{"formula": "La₆InPb₃", "sg": "Pmm2", "xc": "PBEsol", "Hill-averaged shear modulus GH [GPa]": 18.17, "Young's modulus E in the Hill approximation [GPa]": 47.43, "Poisson's ratio νH in the Hill approximation": 0.305, "speed of sound (longitudinal, polycrystalline) [km s⁻¹]": 2.834, "isotropic aggregate VS [km s⁻¹]": 1.500, "θD from the mean sound velocity [K]": 156.8}
{"formula": "W2IrPt", "sg": "Pmmm", "xc": "PET-OMat-S (machine-learned potential)", "Hill-averaged shear modulus GH [GPa]": 162.3, "Young's modulus E in the Hill approximation [GPa]": 412.3, "energy difference ΔE with respect to the Pmm2 phase [meV per atom]": 33.88, "Poisson's ratio νH in the Hill approximation": 0.270, "speed of sound (longitudinal, polycrystalline) [km s⁻¹]": 5.029, "isotropic aggregate VS [km s⁻¹]": 2.822}
{"formula": "Li₂Sc₂Se₃Te", "sg": "C2", "xc": "PBEsol", "Hill-averaged shear modulus GH [GPa]": 6.93, "Young's modulus E in the Hill approximation [GPa]": 19.32, "Poisson's ratio νH in the Hill approximation": 0.393, "speed of sound (longitudinal, polycrystalline) [km s⁻¹]": 3.323, "isotropic aggregate VS [km s⁻¹]": 1.397}
{"formula": "CaRhFeAsP", "sg": "Imm2", "xc": "PET-OMat-S (machine-learned potential)", "Hill-averaged shear modulus GH [GPa]": 40.05, "Young's modulus E in the Hill approximation [GPa]": 99.97, "Poisson's ratio νH in the Hill approximation": 0.248, "speed of sound (longitudinal, polycrystalline) [km s⁻¹]": 4.432, "isotropic aggregate VS [km s⁻¹]": 2.565, "θD from the mean sound velocity [K]": 332.1}
{"formula": "K₂CdTiO₄", "sg": "I4̄", "xc": "PBEsol", "Hill-averaged shear modulus GH [GPa]": 12.53, "Young's modulus E in the Hill approximation [GPa]": 34.31, "C11 [GPa]": 98.61, "C12 [GPa]": 36.03, "C13 [GPa]": 46.39}
{"formula": "Ca₂Li₂SeTeF₂", "sg": "P4mm", "xc": "PBEsol", "Hill-averaged shear modulus GH [GPa]": 29.38, "Young's modulus E in the Hill approximation [GPa]": 73.75, "C11 [GPa]": 103.8, "C12 [GPa]": 20.23, "C13 [GPa]": 32.01}
{"formula": "NaMgAsO₄", "sg": "I4̄", "xc": "PBEsol", "Hill-averaged shear modulus GH [GPa]": 17.67, "Young's modulus E in the Hill approximation [GPa]": 46.90, "C11 [GPa]": 75.74, "C12 [GPa]": 32.97, "C13 [GPa]": 36.43}
{"formula": "Na₃AgCl₃Br", "sg": "Pm3̄m", "xc": "PBEsol", "Hill-averaged shear modulus GH [GPa]": 13.81, "Young's modulus E in the Hill approximation [GPa]": 36.07, "C11 [GPa]": 58.53, "C12 [GPa]": 17.22, "C44 [GPa]": 10.49, "ω_max(Γ) of the simulation cell [cm-1]": 211.6}